{"formula": "TaMn2B4", "sg": "#71", "case": "(001) surface plane", "xc": "r²SCAN", "γ_surf [J/m2]": 2.19}
{"formula": "Ba2SrCa2Ge2N6", "sg": "#15", "case": "(11-1) surface plane", "xc": "r²SCAN", "γ_surf [J/m2]": 0.81}
{"formula": "LaAu4", "sg": "I4/mmm", "case": "(001) surface, 7.2 Å film", "xc": "GGA-PBEsol", "γ_surf [J/m2]": 0.91}
{"formula": "NaBaHg6", "sg": "#187", "case": "(30-31) surface plane", "xc": "r²SCAN", "γ_surf [J/m2]": 0.35}
{"formula": "KIrF6", "sg": "R-3", "case": "(01-12) surface, ending in F over F", "xc": "r²SCAN", "γ_surf [J/m2]": 0.16}
{"formula": "TaNb2Mo3", "sg": "Amm2", "case": "(010) surface, 4.8 Å film", "xc": "PET-OMAD-S (machine-learned potential)", "γ_surf [J/m2]": 3.12}
{"formula": "Co14Ni", "sg": "#136", "case": "(001) surface plane", "xc": "r²SCAN", "γ_surf [J/m2]": 2.29}
{"formula": "Zn2Mo3O8", "sg": "#186", "case": "(0001) surface plane", "xc": "r2SCAN+U+rVV10", "remark": "may be polar", "γ_surf [J/m2]": 1.27}
{"formula": "ZnIn", "sg": "#194", "case": "(10-11) surface plane", "xc": "r2SCAN+rVV10", "γ_surf [J/m2]": 0.77}
{"formula": "B6AsP5", "sg": "#21", "case": "(130) surface plane", "xc": "r²SCAN", "γ_surf [J/m2]": 1.99}
{"formula": "CaAsO3", "sg": "#2", "case": "(100) surface plane, 2 O termination above O", "xc": "r²SCAN", "γ_surf [J/m2]": 0.42}
{"formula": "CsScTe2", "sg": "R-3m", "case": "(10-14) surface", "xc": "r²SCAN", "γ_surf [J/m2]": 0.21}